First-principles data

When CrSc₃S₆ (space group #148) is calculated with HSE06 hybrid DFT, the calculated bandgap is 1.7 eV. When AlAsO₄·H₂O (space group #2) is calculated with r2SCAN meta-GGA, the calculated bandgap is 4.5 eV.